Simulation summary

At the r²SCAN+rVV10 level, SbB2O3F3 (space group P21) shows a mass per unit volume of 3.86 g cm⁻³, a signed distance to the hull of all other phases (positive above) of 4 meV per atom and an atomisation energy per atom of 5.50 eV per atom.

At the DFT-r2SCAN level, FeCuAl2 (space group Fm-3m) shows a minimum Cu–Al interatomic distance of 2.54 Å and a minimum Fe–Al interatomic distance of 2.54 Å.

At the r²SCAN+U+rVV10 level, V3OF11 (space group P1) shows a convex hull distance ΔE_hull of 35 meV per atom and a mass per unit volume of 3.50 g cm⁻³.

At the r²SCAN+rVV10 with HSE06 band edges level, the Sb(0001)/ML PtTe2 junction (remark: this method failed a lab check: a barrier's change between two contacts, against spectra) shows an n-type Schottky barrier height of 0.412 eV and a p-type Schottky barrier height of 0.239 eV.

At the DFT-r2SCAN level, α-Cu3V2O8 (space group P-1) (at 600 K) shows a frequency at which the normalised accumulated lattice thermal conductivity reaches 50% of 83 cm^-1 and a frequency at which the normalised accumulated lattice thermal conductivity reaches 90% of 285 cm^-1.

According to DFT-r2SCAN, KCo4Si8 (space group P-3m1) has a modulus of rigidity of 32 GPa and an elastic modulus of 88 GPa.

According to r²SCAN+rVV10, Rb2CrSe2 (space group Ibam) has a convex hull distance ΔE_hull of 35 meV per atom, an atomisation energy per atom of 3.23 eV per atom and a mass per unit volume of 3.94 g cm⁻³.

At the DFT-r2SCAN level, α-NbO2 (space group I41/a) shows an αV/3 at 300 K of 2.1 ppm/°C, an average linear CTE (300–1000 K) of 3.2 ppm/°C, a full-QHA average linear expansion coefficient α at 300 K of 2.2 ppm/°C, a thermodynamic Gruneisen parameter (300 K) of 0.55, a thermal pressure coefficient at 300 K of 1.5 MPa/K and a zero-point lattice expansion ΔV/V of 0.46 % of volume. Measurements on it find a Grüneisen parameter of 1.239 (tetragonal, 298 K, Hill average from single-crystal constants, ultrasonic pulse).

At the DFT-PBEsol level, wurtzite BeTe (pressure: 1 GPa) shows a softest optical mode frequency at q = 0 (negative if unstable) of 64.98 cm^-1, a Tr(κL)/3 at 300 K of 71.67 W/mK, a lattice thermal conductivity κ⊥ (normal to c) at 300 K of 73.03 W/mK, a c-axis phonon thermal conductivity κph at T = 300 K of 68.94 W/mK and an orientation-averaged phonon thermal conductivity at 300 K for isotopically pure material of 135.8 W/mK.

At the DFT-r2SCAN level, LaRhPO (space group P4/nmm) shows a mass per unit volume of 6.86 g cm⁻³.

According to DFT-r2SCAN, Fe4Rh5Pt (space group P4/mmm) has a mean atoms-in-molecules (AIM) basin volume for Fe of 10.1 Å3, a mean atoms-in-molecules (AIM) basin volume for Rh of 15.9 Å3 and a mean atoms-in-molecules (AIM) basin volume for Pt of 17.6 Å3.

According to r²SCAN shifted to the HSE06 gap, CaZnSnF6 (space group P312) has a long-wavelength index of refraction of 1.63, a high-frequency dielectric constant of 2.66, a RI at 589 nm of 1.66, a static electronic birefringence of 0.010, an optical birefringence at 589 nm of 0.009 and an Abbe value of 30.